{"formula": "rutile PtO₂", "xc": "HSE06+SOC", "relaxation-time-normalized electrical conductivity of the undoped crystal parallel to the a axis at 600 K [×10¹⁸ per Ω m s]": 0.0038, "relaxation-time-normalized electrical conductivity of the undoped crystal parallel to the a axis at 900 K [×10¹⁸ per Ω m s]": 0.077, "σ_c/τ (undoped, 600 K) [×10¹⁸ per Ω m s]": 0.0023, "σ_c/τ (undoped, 900 K) [×10¹⁸ per Ω m s]": 0.050}
{"formula": "Ba₅Bi₂OSe", "sg": "P4/mmm", "xc": "HSE06+SOC", "intrinsic conductivity normalised by the relaxation time τ at 300 K [×10¹⁸ per Ω m s]": 0.00019, "intrinsic conductivity normalised by the relaxation time τ at 600 K [×10¹⁸ per Ω m s]": 0.037, "intrinsic conductivity normalised by the relaxation time τ at 900 K [×10¹⁸ per Ω m s]": 0.27}
{"formula": "ScSe₂", "sg": "C2/m", "xc": "HSE06+SOC", "intrinsic conductivity normalised by the relaxation time τ at 900 K [×10¹⁸ per Ω m s]": 0.00011}
{"formula": "stibnite Sb₂S₃", "xc": "HSE06+SOC", "relaxation-time-normalized electrical conductivity of the undoped crystal parallel to the a axis at 900 K [×10¹⁸ per Ω m s]": 3.4e-05, "intrinsic b-axis conductivity normalised by the relaxation time τ at 900 K [×10¹⁸ per Ω m s]": 0.00038, "σ_c/τ (undoped, 900 K) [×10¹⁸ per Ω m s]": 8.5e-05}
{"formula": "Sc₃VO₇", "sg": "C222₁", "xc": "r2SCAN+SOC", "relaxation-time-normalized electrical conductivity of the undoped crystal parallel to the a axis at 900 K [×10¹⁸ per Ω m s]": 8.3e-05, "intrinsic b-axis conductivity normalised by the relaxation time τ at 900 K [×10¹⁸ per Ω m s]": 8.3e-05, "σ_c/τ (undoped, 900 K) [×10¹⁸ per Ω m s]": 0.00014}
{"formula": "Y₂GeNbN₅", "sg": "Cmc2₁", "xc": "r2SCAN+SOC", "remark": "The undoped crystal's own electrons and holes change the coefficient by 10 μV/K or more up to 10¹⁸ per cm³ at 600 K and up to 10¹⁹ at 900 K, and the second set's often at heavier doping and lower temperature too. Those values, of which some even have their sign reversed, hang on the gap, and on giving electrons and holes the same relaxation time. r2SCAN usually makes a gap too narrow. HSE06 gives these bands a gap of 1.09 eV", "σ_c/τ (undoped, 300 K) [×10¹⁸ per Ω m s]": 1.3e-05, "σ_c/τ (undoped, 600 K) [×10¹⁸ per Ω m s]": 0.011, "σ_c/τ (undoped, 900 K) [×10¹⁸ per Ω m s]": 0.14}
{"formula": "SnNb₃S₆", "sg": "P6₃22", "xc": "r2SCAN+SOC", "remark": "The undoped crystal's own electrons and holes change the coefficient by 10 μV/K or more up to 10²¹ per cm³ at 300 K, up to 10²¹ at 600 K and up to 10²¹ at 900 K, and the second set's often at heavier doping and lower temperature too. Those values hang on the overlap, and on giving electrons and holes the same relaxation time. r2SCAN can close a real gap. HSE06 gives these bands no gap", "intrinsic conductivity normalised by the relaxation time τ at 300 K [×10¹⁸ per Ω m s]": 100, "intrinsic conductivity normalised by the relaxation time τ at 600 K [×10¹⁸ per Ω m s]": 100, "intrinsic conductivity normalised by the relaxation time τ at 900 K [×10¹⁸ per Ω m s]": 97}
{"formula": "Sr₃SnSe₄", "sg": "P4/mmm", "xc": "r2SCAN+SOC", "remark": "The undoped crystal's own electrons and holes change the coefficient by 10 μV/K or more up to 10¹⁸ per cm³ at 900 K, and the second set's often at heavier doping and lower temperature too. Those values hang on the gap, and on giving electrons and holes the same relaxation time. r2SCAN usually makes a gap too narrow. HSE06 gives these bands a gap of 0.96 eV", "relaxation-time-normalized electrical conductivity of the undoped crystal parallel to the a axis at 600 K [×10¹⁸ per Ω m s]": 0.011, "relaxation-time-normalized electrical conductivity of the undoped crystal parallel to the a axis at 900 K [×10¹⁸ per Ω m s]": 0.19, "σ_c/τ (undoped, 600 K) [×10¹⁸ per Ω m s]": 2.8e-05, "σ_c/τ (undoped, 900 K) [×10¹⁸ per Ω m s]": 0.00036}
{"formula": "beta-As2Te3", "sg": "R-3m", "xc": "HSE06+SOC", "intrinsic conductivity normalised by the relaxation time τ at 300 K [×10¹⁸ per Ω m s]": 0.0027, "intrinsic conductivity normalised by the relaxation time τ at 600 K [×10¹⁸ per Ω m s]": 0.30, "intrinsic conductivity normalised by the relaxation time τ at 900 K [×10¹⁸ per Ω m s]": 2.0}
{"formula": "Ca₂Zn₂P₃", "sg": "C2/m", "xc": "HSE06+SOC", "intrinsic conductivity normalised by the relaxation time τ at 600 K [×10¹⁸ per Ω m s]": 0.00076, "intrinsic conductivity normalised by the relaxation time τ at 900 K [×10¹⁸ per Ω m s]": 0.028}
{"formula": "HfGeTe", "sg": "P4/nmm", "xc": "HSE06+SOC", "relaxation-time-normalized electrical conductivity of the undoped crystal parallel to the a axis at 300 K [×10¹⁸ per Ω m s]": 380, "relaxation-time-normalized electrical conductivity of the undoped crystal parallel to the a axis at 600 K [×10¹⁸ per Ω m s]": 380, "relaxation-time-normalized electrical conductivity of the undoped crystal parallel to the a axis at 900 K [×10¹⁸ per Ω m s]": 370, "σ_c/τ (undoped, 300 K) [×10¹⁸ per Ω m s]": 35, "σ_c/τ (undoped, 600 K) [×10¹⁸ per Ω m s]": 35, "σ_c/τ (undoped, 900 K) [×10¹⁸ per Ω m s]": 35}
{"formula": "Th₂B₂C₃", "sg": "Pnnm", "xc": "r2SCAN+SOC", "remark": "The undoped crystal's own electrons and holes change the coefficient by 10 μV/K or more up to 10²¹ per cm³ at 300 K, up to 10²¹ at 600 K and up to 10²¹ at 900 K, and the second set's often at heavier doping and lower temperature too. Those values, of which some even have their sign reversed, hang on the overlap, and on giving electrons and holes the same relaxation time. r2SCAN can close a real gap. HSE06 gives these bands no gap", "relaxation-time-normalized electrical conductivity of the undoped crystal parallel to the a axis at 300 K [×10¹⁸ per Ω m s]": 340, "relaxation-time-normalized electrical conductivity of the undoped crystal parallel to the a axis at 600 K [×10¹⁸ per Ω m s]": 340, "relaxation-time-normalized electrical conductivity of the undoped crystal parallel to the a axis at 900 K [×10¹⁸ per Ω m s]": 350, "intrinsic b-axis conductivity normalised by the relaxation time τ at 300 K [×10¹⁸ per Ω m s]": 34, "intrinsic b-axis conductivity normalised by the relaxation time τ at 600 K [×10¹⁸ per Ω m s]": 35, "intrinsic b-axis conductivity normalised by the relaxation time τ at 900 K [×10¹⁸ per Ω m s]": 39}